DFT results

## La₃SeS₂ in P-3m1, No. 164
r²SCAN+rVV10 results
volume of the unit cell (6 atoms): 157.0 Å³

## HfNb₃S₆Te₂ in P3m1, No. 156
rVV10 results
volume of the unit cell: 270.7 Å³
number of atoms in the cell: 12